Within GGA-PBEsol, rock-salt InN is found to have a cell volume V (8 atoms) of 100.1 Å³. Cu2ZrP2 [P-3m1] was studied in PET-OMAD-S (machine-learned potential), where its cell volume V (Z = 1) equals 75.06 Å³. TiNiGe half-Heusler was studied in GGA-PBE, where its cell volume V (12 atoms) equals 181.7 Å³. Within GGA-PBEsol, PtNiGeSi [Pm] is found to have a cell volume V (8 atoms) of 111.6 Å³. Within GGA-PBEsol, Ga2AlN3 [Immm] is found to have a cell volume V (12 atoms) of 108.6 Å³. ScTiAg [P4/nmm] was studied in PET-OMAD-S (machine-learned potential), where its cell volume V (6 atoms) equals 111.6 Å³. Within GGA-PBEsol, Be2Hg4Te5Se [Cm] is found to have a cell volume V of 683.3 Å³ and a number of atoms in the cell of 24. Bi6TaO12 [R-3] was studied in r²SCAN, where its cell volume V (hexagonal axes) equals 874.4 Å³ and its number of atoms in the cell equals 57.